Computed values

LiSrTa₂O₆F [Imma] | r2SCAN | Ta 5d PDOS per atom integrated over occupied states: 2.3 | occupied Ta 5d band centre relative to the VBM: -3.58 eV | O 2p PDOS per atom integrated over occupied states: 5.0 | occupied O 2p band centre relative to the VBM: -2.15 eV | F 2p PDOS per atom integrated over occupied states: 5.8 | occupied F 2p band centre relative to the VBM: -3.06 eV